{"formula": "ThCr2Si2-type BaPd2As2", "sg": "I4/mmm", "xc": "B3LYP", "unit cell volume (Z = 2) [Å³]": 224.2}